{"compound": "Ca3Ni7Ga2", "space_group": "R-3m", "method": "r²SCAN", "E_above_hull [meV atom⁻¹]": 9, "atomization energy per atom [eV per atom]": 3.99, "DOS at the Fermi level [per eV per atom]": 0.61, "unrenormalised electronic heat capacity coefficient [mJ/(mol K²)]": 17.4, "crystal density [g/cm^3]": 6.20}
{"compound": "TiRhAl2", "space_group": "P-6m2", "method": "r²SCAN", "lowest optical phonon frequency at Γ (imaginary shown as negative) [cm⁻¹]": 135.5, "mean linear thermal expansivity at 300 K [ppm/K]": 9.226, "CTE perpendicular to c at 300 K [ppm/K]": 11.20, "linear thermal expansion coefficient parallel to the c axis at 300 K [ppm/K]": 5.276, "Grüneisen γ(300 K)": 1.526, "isobaric heat capacity at 300 K [J/(mol K)]": 92.80}
{"compound": "V3WCN2", "space_group": "Imm2", "system": "+2.4% biaxial strain in the (010) plane", "method": "PBEsol+DMFT", "Sommerfeld coefficient γ [mJ/(mol K²)]": 15.603}
{"compound": "MnPtSe4", "space_group": "C2/m", "method": "r2SCAN+rVV10", "constant-volume heat capacity at 50 K [J/(mol K)]": 43.2, "constant-volume heat capacity at 100 K [J/(mol K)]": 96.0, "constant-volume heat capacity at 200 K [J/(mol K)]": 132.0, "constant-volume heat capacity at 298 K [J/(mol K)]": 141.0, "constant-volume heat capacity at 600 K [J/(mol K)]": 147.6, "constant-volume heat capacity at 1000 K [J/(mol K)]": 148.8}
{"compound": "TiIn6", "space_group": "Fm-3m", "system": "on the lattice of ZrIn6", "method": "PBEsol+DMFT", "Sommerfeld coefficient γ [mJ/(mol K²)]": 12.586}
{"compound": "TiTaAl", "space_group": "P63/mmc", "method": "r²SCAN", "E_above_hull [meV atom⁻¹]": 0.0, "atomization energy per atom [eV per atom]": 5.76, "DOS at the Fermi level [per eV per atom]": 0.32, "unrenormalised electronic heat capacity coefficient [mJ/(mol K²)]": 2.25, "crystal density [g/cm^3]": 8.56, "ΔEf with SOC [eV per atom]": -0.347}
{"compound": "Cr3Pt", "space_group": "Pm-3n", "method": "r²SCAN", "S_vib(50 K) [J/(mol K)]": 8.4, "S_vib(100 K) [J/(mol K)]": 34.4, "S_vib(200 K) [J/(mol K)]": 84.8, "S_vib(298 K) [J/(mol K)]": 120.4, "S_vib(600 K) [J/(mol K)]": 187.6, "S_vib(1000 K) [J/(mol K)]": 238.0}
{"compound": "Pd7CuSb2", "space_group": "I4/mmm", "method": "r²SCAN", "E_above_hull [meV atom⁻¹]": 86, "atomization energy per atom [eV per atom]": 4.05, "DOS at the Fermi level [per eV per atom]": 0.35, "unrenormalised electronic heat capacity coefficient [mJ/(mol K²)]": 8.3, "crystal density [g/cm^3]": 10.17, "ΔEf with SOC [eV per atom]": -0.273}